At the r²SCAN level, InAu5Ba (No. 166) shows a CIE L* of 80, a colour parameter a* of 3, a CIE b* of 8 and a CIELAB chroma C* of 9.
At the r²SCAN + SOC level, p-type transport in AlZnON (No. 29) shows a S at carrier concentration 1e+18 cm⁻³ and T = 300 K of 670 μV/K, a S at carrier concentration 1e+19 cm⁻³ and T = 300 K of 473 μV/K, a S at carrier concentration 1e+20 cm⁻³ and T = 300 K of 279 μV/K and a S at carrier concentration 1e+21 cm⁻³ and T = 300 K of 108 μV/K.
According to r²SCAN, InNi3 (No. 194) has a lowest zone-center optical phonon frequency (negative if imaginary) of 85.42 cm-1.
According to r²SCAN, a (110)-oriented Al3Co4Si surface (No. 123) (top layer Al3Co4Si, then Al3Co4Si) has a work function of 4.97 eV.
At the r²SCAN level, Sc2MgO4 (No. 55) shows a ρ_calc of 4.02 g cm⁻³, a formation energy ΔEcp relative to the most competing phases of 129 meV per atom and a cohesive energy (E_coh) of 6.49 eV per atom.
According to r²SCAN, the (001) surface of Pd5AuTe (P4/mmm) has a specific surface energy of 0.95 J/m^2.
According to HSE06, GaSn2La3 (No. 164) (remark: without LO-TO splitting) has a highest Γ-point phonon frequency of 137 cm-1.
At the r²SCAN level, W2TaLiON4 (No. 188) shows a net magnetic moment μ of 0.00 μ_B/atom.
According to r²SCAN, Zn3Au2Ag3 (No. 47) has a DOS at the Fermi level (SOC included) of 0.26 per eV per atom.
At the r²SCAN+U level, Li4Co2PO4F5 (No. 36) shows a shear modulus μ of 37 GPa and an E-modulus of 94 GPa.
At the PBEsol level, PtSrF (No. 166) shows a lowest zone-center optical phonon frequency (negative if imaginary) of 67.16 cm-1.
At the r²SCAN level, MgSi2B12 (No. 62) (absolute temperature 600 K) shows a phonon frequency below which 50% of the heat is carried of 126 cm-1 and a phonon frequency below which 90% of the heat is carried of 358 cm-1.
According to r²SCAN, Ag2MgSiS4 (No. 121) has a hole effective mass (harmonic mean over directions) of 1.157 m_e, a G_Hill of 18.08 GPa, a Hill Young's modulus EH of 49.58 GPa, a single-crystal elastic constant C11 of 80.74 GPa and a single-crystal elastic constant C12 of 57.25 GPa.
At the r²SCAN with HSE06 band edges level, an oxygen vacancy defect in rubidium hydrogen sulfate (No. 7) (Wyckoff site 2a, (x, y, z) = (0.5, 0.19, 0.08), atomic chemical potentials minimizing the defect formation energy) (remark: further charges may be stable) shows a formation energy (EF = Eg/2) of 0.69 eV.
According to MACE-MPA-0 (machine-learned potential), NiMnCo2Fe6 (No. 99) has a G_Hill of 80.87 GPa, a Hill Young's modulus EH of 208.8 GPa, a single-crystal elastic constant C11 of 225.5 GPa, a single-crystal elastic constant C12 of 149.5 GPa, a single-crystal elastic constant C13 of 136.6 GPa and a single-crystal elastic constant C33 of 204.3 GPa.
According to PBEsol, UAg2O4 (No. 139) has a lowest zone-center optical phonon frequency (negative if imaginary) of 36.53 cm-1.